Computed values

With r2SCAN, we obtain for monoclinic NaCoZrSe3 in P2_1/m a formation energy of -1.2 eV/atom.
With r²SCAN+D3(BJ), we obtain for TiNb2S2Se4 in P3m1 a formation energy of -1.1 eV/atom.
With PBEsol, we obtain for hexagonal Sc3SnO2 in P6_3/mmc a formation energy of -2.2 eV/atom.
With r2SCAN, we obtain for cubic Pb2EuAl3O8 in Pn-3m a formation energy of -2.7 eV/atom.
Calculations on rhombohedral K2Mg(CO3)2 (potassium magnesium carbonate) in R-3m with revPBE yield a formation energy of -1.8 eV/atom.
With r2SCAN, we obtain for Ag2PdSn in F-43m a formation energy of -0.2 eV/atom.
With r2SCAN, we obtain for tetragonal Hf2NbBi in P4/mmm a formation energy of -0.2 eV/atom.
With BEEF-vdW, we obtain for rhombohedral VSiO2 in R-3m (remark: doubtful: it includes the strain energy of another functional's geometry) a formation energy of -1.6 eV/atom.
Calculations on cubic Ag3InTiSe4 in P-43m with rMS-RPBEl yield a formation energy of -0.4 eV/atom.
With r2SCAN, we obtain for monoclinic Mg6Ag5Zn in P2/m a formation energy of -0.2 eV/atom.
Calculations on orthorhombic VWCoNiB2 in Pmn2_1 with r2SCAN yield a formation energy of -0.5 eV/atom.
With r2SCAN, we obtain for rhombohedral YMgPd4Sn2 in R-3m a formation energy of -0.8 eV/atom.
With rMS-RPBEl, we obtain for Sr5Te3SSe in Cm a formation energy of -1.9 eV/atom.
Calculations on MgRhNiIn in F-43m with r2SCAN yield a formation energy of -0.4 eV/atom.
With r2SCAN, we obtain for Mg3ReN4 in Pmn21 a formation energy of -0.8 eV/atom.
With r²SCAN+rVV10, we obtain for monoclinic MgGaTe3 in P2_1/m a formation energy of -0.5 eV/atom.
Calculations on monoclinic CsNpPuCl6 in C2/c with r²SCAN+rVV10 yield a formation energy of -2.4 eV/atom.
With r2SCAN, we obtain for tetragonal Ni7Cu2 in I4/mmm a formation energy of 0.0 eV/atom.
Calculations on rhombohedral Hf4InGaC2 in R-3m with PET-MAD-S 1.6 (machine-learned potential) yield a formation energy of -0.8 eV/atom.
Calculations on PbSn2CdS4 in P2/m with PBEsol yield a formation energy of -0.5 eV/atom.
Calculations on cubic BSb (boron antimonide) in F-43m with r²SCAN+rVV10, corrected for spin-orbit coupling yield a formation energy of 0.3 eV/atom.
With r2SCAN, we obtain for tetragonal Mn2AlSi in P4/mmm a formation energy of -0.2 eV/atom.
With PET-OMat-S (machine-learned potential), we obtain for V4Mn5 in I4/mmm a formation energy of -0.2 eV/atom.
Calculations on Ca3SiBr2 in I4/mmm with r²SCAN+rVV10 yield a formation energy of -1.3 eV/atom.